Calculated properties

At the r2SCAN+U level, VP2O7 (P2_1, #4) shows a principal component of the electric field gradient at the vanadium site of 8.27 ×10²¹ V/m², an EFG asymmetry parameter η at the V site of 0.19, a magnitude of e²qQ/h at the V site of 10.4 MHz and a highest nuclear quadrupole resonance frequency of vanadium of 2.22 MHz. According to r2SCAN+U, Na2LiNi3O6 (P-1, #2) has a principal component of the electric field gradient at the sodium site of -1.06 ×10²¹ V/m², an EFG asymmetry parameter η at the Na site of 0.68, a magnitude of e²qQ/h at the Na site of 2.67 MHz, a highest nuclear quadrupole resonance frequency of sodium of 1.43 MHz, a principal component of the electric field gradient at the lithium site of 0.12 ×10²¹ V/m² and an EFG asymmetry parameter η at the Li site of 0.77. According to r2SCAN+U, Ba3MgPu2O9 (P-3m1, #164) has a principal component of the electric field gradient at the magnesium site of 0.028 ×10²¹ V/m², an EFG asymmetry parameter η at the Mg site of 0.00, a magnitude of e²qQ/h at the Mg site of 0.135 MHz and a highest nuclear quadrupole resonance frequency of magnesium of 0.041 MHz. At the r2SCAN+rVV10 level, C4H6AgN3O5 (Pnma, #62) shows a principal component of the electric field gradient at the silver site of -5.28 ×10²¹ V/m² and an EFG asymmetry parameter η at the Ag site of 0.84. According to r2SCAN meta-GGA, Ti5In2Si2 (Cmce) has a principal component of the electric field gradient at the indium site of 13.6 ×10²¹ V/m², an EFG asymmetry parameter η at the In site of 0.28, a magnitude of e²qQ/h at the In site of 254 MHz, a highest nuclear quadrupole resonance frequency of indium of 42.1 MHz, a principal component of the electric field gradient at the silicon site of 1.16 ×10²¹ V/m² and an EFG asymmetry parameter η at the Si site of 0.40. At the r2SCAN meta-GGA level, RbNa2HgF8 (P-1, #2) shows a principal component of the electric field gradient at the rubidium site of -4.94 ×10²¹ V/m², an EFG asymmetry parameter η at the Rb site of 0.68, a magnitude of e²qQ/h at the Rb site of 15.9 MHz, a highest nuclear quadrupole resonance frequency of rubidium of 8.57 MHz, a principal component of the electric field gradient at the sodium site of 1.17 ×10²¹ V/m² and an EFG asymmetry parameter η at the Na site of 0.19. According to r2SCAN meta-GGA, BaLaZn2Si2 (P-3m1, #164) has a principal component of the electric field gradient at the barium site of -7.85 ×10²¹ V/m², an EFG asymmetry parameter η at the Ba site of 0.00, a magnitude of e²qQ/h at the Ba site of 44.8 MHz, a highest nuclear quadrupole resonance frequency of barium of 22.4 MHz, a principal component of the electric field gradient at the lanthanum site of 2.08 ×10²¹ V/m² and an EFG asymmetry parameter η at the La site of 0.00. At the r2SCAN meta-GGA level, ScInS2 (R3m) shows a principal component of the electric field gradient at the scandium site of 0.20 ×10²¹ V/m², an EFG asymmetry parameter η at the Sc site of 0.00, a magnitude of e²qQ/h at the Sc site of 1.08 MHz, a highest nuclear quadrupole resonance frequency of scandium of 0.231 MHz, a principal component of the electric field gradient at the indium site of -3.33 ×10²¹ V/m² and an EFG asymmetry parameter η at the In site of 0.00. At the r2SCAN meta-GGA level, Ag2MnTi2S6 (P-31m, #162) shows a principal component of the electric field gradient at the titanium site of -0.43 ×10²¹ V/m², an EFG asymmetry parameter η at the Ti site of 0.09, a magnitude of e²qQ/h at the Ti site of 2.55 MHz, a highest nuclear quadrupole resonance frequency of titanium of 0.547 MHz, a principal component of the electric field gradient at the sulfur site of -2.92 ×10²¹ V/m² and an EFG asymmetry parameter η at the S site of 0.61. At the r2SCAN+U level, Mn2InO5 (Pbam) shows a principal component of the electric field gradient at the indium site of 8.58 ×10²¹ V/m², an EFG asymmetry parameter η at the In site of 0.75, a magnitude of e²qQ/h at the In site of 160 MHz and a highest nuclear quadrupole resonance frequency of indium of 25.5 MHz. At the r2SCAN meta-GGA level, La2Pd4Sn3Sb (P-4m2, #115) shows a principal component of the electric field gradient at the lanthanum site of -2.34 ×10²¹ V/m², an EFG asymmetry parameter η at the La site of 0.92, a magnitude of e²qQ/h at the La site of 11.6 MHz, a highest nuclear quadrupole resonance frequency of lanthanum of 2.27 MHz, a principal component of the electric field gradient at the antimony site of -16.7 ×10²¹ V/m² and an EFG asymmetry parameter η at the Sb site of 0.00. According to r2SCAN+rVV10, BaY2S4 (Cmcm) has a principal component of the electric field gradient at the barium site of 7.27 ×10²¹ V/m², an EFG asymmetry parameter η at the Ba site of 0.26, a magnitude of e²qQ/h at the Ba site of 41.5 MHz, a highest nuclear quadrupole resonance frequency of barium of 21.0 MHz, a principal component of the electric field gradient at the yttrium site of -5.35 ×10²¹ V/m² and an EFG asymmetry parameter η at the Y site of 0.43. According to r2SCAN+rVV10, SrUHfS6 (P-31c) has a principal component of the electric field gradient at the hafnium site of -6.48 ×10²¹ V/m², an EFG asymmetry parameter η at the Hf site of 0.00, a magnitude of e²qQ/h at the Hf site of 528 MHz, a highest nuclear quadrupole resonance frequency of hafnium of 113 MHz, a principal component of the electric field gradient at the sulfur site of 1.40 ×10²¹ V/m² and an EFG asymmetry parameter η at the S site of 0.59. According to r2SCAN meta-GGA, Hf2Fe2CoIrAl2 (P-4m2, #115) has a principal component of the electric field gradient at the hafnium site of 6.26 ×10²¹ V/m², an EFG asymmetry parameter η at the Hf site of 0.85, a magnitude of e²qQ/h at the Hf site of 510 MHz, a highest nuclear quadrupole resonance frequency of hafnium of 101 MHz, a principal component of the electric field gradient at the cobalt site of -0.30 ×10²¹ V/m² and an EFG asymmetry parameter η at the Co site of 0.00. According to r2SCAN+rVV10, Y2ZrS5 (Cmcm, #63) has a principal component of the electric field gradient at the yttrium site of 1.76 ×10²¹ V/m², an EFG asymmetry parameter η at the Y site of 0.38, a principal component of the electric field gradient at the zirconium site of 7.81 ×10²¹ V/m², an EFG asymmetry parameter η at the Zr site of 0.35, a magnitude of e²qQ/h at the Zr site of 33.3 MHz and a highest nuclear quadrupole resonance frequency of zirconium of 9.75 MHz. At the r2SCAN meta-GGA level, Ti4Ru5Ga (P4/mmm, #123) shows a principal component of the electric field gradient at the gallium site of -3.33 ×10²¹ V/m², an EFG asymmetry parameter η at the Ga site of 0.00, a magnitude of e²qQ/h at the Ga site of 13.8 MHz and a highest nuclear quadrupole resonance frequency of gallium of 6.89 MHz. At the r2SCAN meta-GGA level, AgZnIn (P3m1, #156) shows a principal component of the electric field gradient at the indium site of -6.70 ×10²¹ V/m², an EFG asymmetry parameter η at the In site of 0.00, a magnitude of e²qQ/h at the In site of 125 MHz and a highest nuclear quadrupole resonance frequency of indium of 20.8 MHz. At the r2SCAN meta-GGA level, KAc2CuO5 (P4/mbm, #127) shows a principal component of the electric field gradient at the potassium site of -2.37 ×10²¹ V/m², an EFG asymmetry parameter η at the K site of 0.00, a magnitude of e²qQ/h at the K site of 3.45 MHz, a highest nuclear quadrupole resonance frequency of potassium of 1.73 MHz, a principal component of the electric field gradient at the copper site of -8.51 ×10²¹ V/m² and an EFG asymmetry parameter η at the Cu site of 0.18. According to r2SCAN meta-GGA, Ba2TaN3 (C2/c, #15) has a principal component of the electric field gradient at the tantalum site of 8.62 ×10²¹ V/m², an EFG asymmetry parameter η at the Ta site of 0.92, a magnitude of e²qQ/h at the Ta site of 661 MHz and a highest nuclear quadrupole resonance frequency of tantalum of 129 MHz. At the r2SCAN+U level, CuSc2B4O10 (P2_1/c, #14) shows a principal component of the electric field gradient at the copper site of -16.7 ×10²¹ V/m², an EFG asymmetry parameter η at the Cu site of 0.42, a magnitude of e²qQ/h at the Cu site of 88.8 MHz, a highest nuclear quadrupole resonance frequency of copper of 45.6 MHz, a principal component of the electric field gradient at the scandium site of 3.29 ×10²¹ V/m² and an EFG asymmetry parameter η at the Sc site of 0.61. At the r2SCAN+rVV10 level, Ba6IrP2I3 (C2/m, #12) shows a principal component of the electric field gradient at the phosphorus site of 1.55 ×10²¹ V/m² and an EFG asymmetry parameter η at the P site of 0.01. According to r2SCAN meta-GGA, Li3Cd2RhO6 (C2/m, #12) has a principal component of the electric field gradient at the cadmium site of 4.86 ×10²¹ V/m², an EFG asymmetry parameter η at the Cd site of 0.28, a principal component of the electric field gradient at the rhodium site of 3.00 ×10²¹ V/m² and an EFG asymmetry parameter η at the Rh site of 0.56. According to r2SCAN meta-GGA, BaIn2Al2 (P4/nmm, #129) has a principal component of the electric field gradient at the barium site of 3.35 ×10²¹ V/m², an EFG asymmetry parameter η at the Ba site of 0.00, a magnitude of e²qQ/h at the Ba site of 19.1 MHz and a highest nuclear quadrupole resonance frequency of barium of 9.57 MHz. According to r2SCAN+U+rVV10, Pb2MnSnBr8 (P2/m, #10) has a principal component of the electric field gradient at the tin site of 3.03 ×10²¹ V/m² and an EFG asymmetry parameter η at the Sn site of 0.64. At the r2SCAN meta-GGA level, Sr2PdRhN2 (Pmmm, #47) shows a principal component of the electric field gradient at the strontium site of -4.19 ×10²¹ V/m², an EFG asymmetry parameter η at the Sr site of 0.42, a magnitude of e²qQ/h at the Sr site of 30.9 MHz, a highest nuclear quadrupole resonance frequency of strontium of 5.08 MHz, a principal component of the electric field gradient at the rhodium site of -15.3 ×10²¹ V/m² and an EFG asymmetry parameter η at the Rh site of 0.16. At the r2SCAN meta-GGA level, TiRuRhIr (Pmmm, #47) shows a principal component of the electric field gradient at the rhodium site of -4.03 ×10²¹ V/m² and an EFG asymmetry parameter η at the Rh site of 0.94. According to r2SCAN meta-GGA, Hf2NiPdCu2Ga2 (P-4m2, #115) has a principal component of the electric field gradient at the hafnium site of -2.41 ×10²¹ V/m², an EFG asymmetry parameter η at the Hf site of 0.92, a magnitude of e²qQ/h at the Hf site of 197 MHz, a highest nuclear quadrupole resonance frequency of hafnium of 38.3 MHz, a principal component of the electric field gradient at the nickel site of 0.24 ×10²¹ V/m² and an EFG asymmetry parameter η at the Ni site of 0.00. At the r2SCAN meta-GGA level, MoRh4Pt7 (P-1, #2) shows a principal component of the electric field gradient at the molybdenum site of 0.96 ×10²¹ V/m², an EFG asymmetry parameter η at the Mo site of 0.61, a magnitude of e²qQ/h at the Mo site of 0.511 MHz and a highest nuclear quadrupole resonance frequency of molybdenum of 0.144 MHz. According to r2SCAN meta-GGA, KNOF2 (Pnma, #62) has a principal component of the electric field gradient at the potassium site of -1.12 ×10²¹ V/m², an EFG asymmetry parameter η at the K site of 0.63, a magnitude of e²qQ/h at the K site of 1.63 MHz, a highest nuclear quadrupole resonance frequency of potassium of 0.866 MHz, a principal component of the electric field gradient at the nitrogen site of -12.7 ×10²¹ V/m² and an EFG asymmetry parameter η at the N site of 0.00. At the r2SCAN+rVV10 level, K2TcOCl5 (Pnma, #62) shows a principal component of the electric field gradient at the potassium site of 0.75 ×10²¹ V/m², an EFG asymmetry parameter η at the K site of 0.58, a magnitude of e²qQ/h at the K site of 1.10 MHz, a highest nuclear quadrupole resonance frequency of potassium of 0.579 MHz, a principal component of the electric field gradient at the technetium site of 23.0 ×10²¹ V/m² and an EFG asymmetry parameter η at the Tc site of 0.00. At the r2SCAN meta-GGA level, Zr2Ni6Zn (C2/m, #12) shows a principal component of the electric field gradient at the zirconium site of 4.23 ×10²¹ V/m², an EFG asymmetry parameter η at the Zr site of 0.43, a magnitude of e²qQ/h at the Zr site of 18.0 MHz, a highest nuclear quadrupole resonance frequency of zirconium of 5.23 MHz, a principal component of the electric field gradient at the zinc site of -4.16 ×10²¹ V/m² and an EFG asymmetry parameter η at the Zn site of 0.68. At the r2SCAN meta-GGA level, CaAu9Bi2 (R-3m, #166) shows a principal component of the electric field gradient at the calcium site of 1.86 ×10²¹ V/m², an EFG asymmetry parameter η at the Ca site of 0.00, a magnitude of e²qQ/h at the Ca site of 1.83 MHz, a highest nuclear quadrupole resonance frequency of calcium of 0.393 MHz, a principal component of the electric field gradient at the bismuth site of -5.10 ×10²¹ V/m² and an EFG asymmetry parameter η at the Bi site of 0.00.